Computed values

Crystal	Space group	Method	Result
2H-MoSe2	P6_3/mmc	PBE	cell volume V (6 atoms) 144.5 Å³
B4SbAs3	P-43m	GFN1-xTB (tight binding)	unit-cell volume (8 atoms) 110.7 Å³
cubic ordered Y3Sn0.5Si0.5C	Fm-3m	HSE06	volume of the conventional unit cell (40 atoms) 903.5 Å³
monoclinic SrN3F	P2_1/m	PET-MAD-S 1.6+D3(BJ) (machine-learned potential)	unit cell volume (10 atoms) 142.9 Å³; volume per atom 14.29 Å³
tetragonal SnRuGd	P4/nmm	r2SCAN	conventional cell volume (Z = 2) 139.2 Å³; volume per atom 23.20 Å³
tetragonal Al5NiRh2Ru2	P4mm	PBEsol	volume of the unit cell 128.8 Å³; number of formula units Z 1; volume per atom 12.88 Å³
rhombohedral Ga2NAs	R3m	PBE	conventional cell volume (hexagonal axes) 208.6 Å³; number of formula units Z 3
cubic SnNb12Ge2Te	Fm-3	r2SCAN	cell volume V (Z = 4) 1137 Å³; volume per atom 17.76 Å³
monoclinic Cd5S4Se	Cm	PBEsol	unit cell volume 510.0 Å³; number of formula units Z 2
TiNbSi4	Amm2	PET-MAD-S 1.6 (machine-learned potential)	conventional cell volume 172.7 Å³; number of formula units Z 2
Nb2PtNiSi2	P21/m	SevenNet-l3i5 (machine-learned potential)	cell volume V 174.7 Å³; number of formula units Z 2
hexagonal InB2N3	P6_3/mmc	rev-vdW-DF2	unit cell volume 156.8 Å³; number of formula units Z 2
orthorhombic SbAs	Pbam	r2SCAN+rVV10	volume of the conventional unit cell (Z = 4) 219.7 Å³
monoclinic Al2Li2Se3Te	C2	r2SCAN	unit cell volume 397.1 Å³; number of formula units Z 2
orthorhombic AlGaCuHf	Pmmm	PET-MAD-S 1.6 (machine-learned potential)	unit cell volume 62.10 Å³; number of formula units Z 1; volume per atom 15.53 Å³
trigonal Mo4ZrRuN6	P3m1	SevenNet-0 (machine-learned potential)	unit cell volume (12 atoms) 126.6 Å³